According to DFT (PBEsol), Br₂ClHK₄ (#10) ((001) in-plane biaxial strain of +2.25%) has a static dielectric constant of 7.8.
According to r2SCAN with HSE06 band edges, a Ti-site vacancy (V(Ti)) in rutile (O₂Ti) has a charge-state transition level (2+/1+) referenced to the VBM of 0.20 eV, a charge-state transition level (2+/1+) under the CBM of 3.18 eV, a charge-state transition level (1+/4-) referenced to the VBM of 0.94 eV and a charge-state transition level (1+/4-) under the CBM of 2.45 eV.
At the r2SCAN+U level, BaMnNa₂O₈P₂ (#164) shows a magnetic moment of 0.00 Bohr magnetons per atom.
According to r2SCAN meta-GGA, the AlTi₃Zn(110) surface (#63) (slab thickness = 7.6 Å) has a vacuum work function of 3.65 eV.
According to HSE06 hybrid DFT, CsNiPO4·6H2O (F-43m) has a calculated Eg of 6.32 eV.
At the DFT (PBEsol) level, CaGeO₅Zr (#2) shows an average high-frequency dielectric constant of 3.968 and an isotropically averaged refractive index n(λ → ∞) of 1.992.
At the r2SCAN meta-GGA level, Ga₈Mg₂Ni (#123) shows a bulk modulus of 70 GPa.
At the r2SCAN+rVV10 level, AgCr₂Te₄ (#227) shows a 1D u_rms(Ag) at 0 K of 0.044 Å, a 1D u_rms(Cr) at 0 K of 0.045 Å and a 1D u_rms(Te) at 0 K of 0.039 Å.
According to r2SCAN meta-GGA, F₂LuO₂Y (#160) has a magnetic moment of 0.00 Bohr magnetons per atom.
At the r2SCAN+rVV10 level, zirconium aluminum silicon hafnium oxynitride glass (Al/(Zr+Al+Si+Hf) = 0.24, Si/(Zr+Al+Si+Hf) = 0.19, Hf/(Zr+Al+Si+Hf) = 0.05, N/(N+O) = 0.36) (remark: a learned potential made the glass; this method failed its lab check; its conductivities tend to be low) shows an AF thermal conductivity at 100 K of 0.420 W m⁻¹ K⁻¹, an AF thermal conductivity at 150 K of 0.612 W m⁻¹ K⁻¹, an AF thermal conductivity at 200 K of 0.755 W m⁻¹ K⁻¹, an AF thermal conductivity at 250 K of 0.860 W m⁻¹ K⁻¹, an AF thermal conductivity at 400 K of 1.03 W m⁻¹ K⁻¹ and an AF thermal conductivity at 500 K of 1.09 W m⁻¹ K⁻¹.
According to HSE06 + spin-orbit coupling, electrons in tetragonal WSi2 (I4/mmm) has a thermopower at 300 K for a doping level of 1e+18 cm⁻³ of 0 μV K⁻¹, a thermopower at 300 K for a doping level of 1e+19 cm⁻³ of 0 μV K⁻¹, a thermopower at 300 K for a doping level of 1e+20 cm⁻³ of 0 μV K⁻¹ and a thermopower at 300 K for a doping level of 1e+21 cm⁻³ of -1 μV K⁻¹.
At the r2SCAN + spin-orbit coupling level, electron transport in Ba₂O₈P₂Pd (#12) shows a thermopower at 600 K for a doping level of 1e+18 cm⁻³ of -753 μV K⁻¹, a thermopower at 600 K for a doping level of 1e+19 cm⁻³ of -554 μV K⁻¹, a thermopower at 600 K for a doping level of 1e+20 cm⁻³ of -355 μV K⁻¹ and a thermopower at 600 K for a doping level of 1e+21 cm⁻³ of -147 μV K⁻¹.